First-principles data

RbGaP (C2/m) by LDA -> unit cell volume 286.3 Å³, number of atoms in the cell 12, volume per atom 23.86 Å³
Cu3Au-type Pt₃Mn by r2SCAN -> volume of the conventional unit cell 59.74 Å³, number of atoms in the cell 4
YInSc₂B₂N₆ (Cm) by PET-OMat-S (machine-learned potential) -> unit cell volume 276.3 Å³, number of formula units Z 2, volume per atom 11.51 Å³
HgCd₂S₂Se (Imm2) by PW91 -> volume of the unit cell 334.6 Å³, number of formula units Z 2
SrMg₂SnGe (I4mm) by PET-MAD-S 1.6 (machine-learned potential) -> unit cell volume 765.8 Å³, number of atoms in the cell 30, volume per atom 25.53 Å³
Ba₃SrCu₂O₄Se₂ (I4mm) by r2SCAN+rVV10 -> conventional cell volume 461.5 Å³, number of atoms in the cell 24
molybdenum (Mo) (Fm-3m) by PBE -> conventional cell volume (4 atoms) 64.00 Å³, volume per atom 16.00 Å³
V₄ON₃ (Pm-3m) by PET-MAD-S 1.6 (machine-learned potential) -> volume of the unit cell (8 atoms) 69.88 Å³
BaSrHfZrO₆ (R-3m) by PBEsol -> unit-cell volume (hexagonal axes) 854.3 Å³, number of atoms in the cell 60, volume per atom 14.24 Å³
Cu₈Cr₄Ge₇O₂₄ (P2/m) by r2SCAN+U -> cell volume V (Z = 1) 502.2 Å³
Ba₃As₂O₈ (R-3m) by r2SCAN -> unit cell volume (hexagonal axes) 616.6 Å³, number of atoms in the cell 39, volume per atom 15.81 Å³
molybdenum trisulfide (MoS₃) (P2₁/m) by rev-vdW-DF2 -> cell volume V 139.3 Å³, number of formula units Z 2, volume per atom 17.41 Å³
CoNiCu2 (I-4m2) by EAM (force field) -> unit-cell volume (8 atoms) 91.01 Å³
Ga4AlAs5 (Imm2) by r2SCAN -> unit cell volume (20 atoms) 455.6 Å³
Nb₁₉Ge₅ (P2/m) by r2SCAN -> volume of the unit cell 413.8 Å³, number of atoms in the cell 24
Rb₂TlPuSe₄ (P2/m) by r2SCAN+rVV10 -> cell volume (8 atoms) 250.6 Å³
Pb4SSe3 (Cmmm) by TM -> unit cell volume (16 atoms) 450.8 Å³
Mg₃HgS₄ (P-43m) by MACE-MPA-0 (machine-learned potential) -> cell volume V (8 atoms) 193.2 Å³
Sr₃LaSe₄ (Cmmm) by MACE-MPA-0 (machine-learned potential) -> volume of the unit cell 483.5 Å³, number of formula units Z 2
Cd₄Se₂STe (Cm) by r2SCAN -> volume of the unit cell 472.1 Å³, number of atoms in the cell 16
Fe₄CoB₂P (I4/mcm) by r2SCAN -> volume of the conventional unit cell (32 atoms) 302.7 Å³
silver tantalate (AgTaO₃) (R-3c) by HSE06 -> unit cell volume (hexagonal axes) 364.5 Å³, number of formula units Z 6, volume per atom 12.15 Å³
Cs₂Na₂SeIBr (I4mm) by MACE-MPA-0 (machine-learned potential) -> cell volume V (Z = 2) 638.8 Å³
Be₂PH (R-3m) by r2SCAN -> volume of the conventional unit cell (hexagonal axes) 145.0 Å³, number of atoms in the cell 12, volume per atom 12.08 Å³
In₅P₃As₂ (I-4m2) by PET-OMat-S (machine-learned potential) -> unit cell volume 553.9 Å³, number of formula units Z 2
FrScSe2 (P63/mmc) by PET-MAD-S 1.6 (machine-learned potential) -> volume of the conventional unit cell 243.0 Å³, number of atoms in the cell 8
BaOsGa3 (Pm-3m) by r2SCAN -> cell volume V (5 atoms) 114.1 Å³
HfZr3Pt2 (P4mm) by LDA -> conventional cell volume (6 atoms) 112.7 Å³
RbLaTiNbO₆ (F-43m) by SevenNet-0 (machine-learned potential) -> cell volume V (40 atoms) 521.3 Å³, volume per atom 13.03 Å³
carbon diselenide (CSe₂) (P-3m1) by rev-vdW-DF2 -> volume of the unit cell 49.99 Å³, number of atoms in the cell 3
LaAgSi (I4₁md) by PBEsol -> conventional cell volume 275.5 Å³, number of atoms in the cell 12
TiTl₂ (C2/m) by optB86b-vdW -> volume of the conventional unit cell (6 atoms) 138.1 Å³